Simulation summary

InNaRb₂Sb₂ (Ibam, No. 72), Sb-121 Mossbauer data
functional: r2SCAN+rVV10
Sb Mössbauer shift δ (w.r.t. InSb): 0.51 mm/s
Sb quadrupole coupling constant: 10.15 mm/s
electric field gradient Vzz at Sb: -23.1 ×10²¹ V/m²
ηQ(Sb): 0.02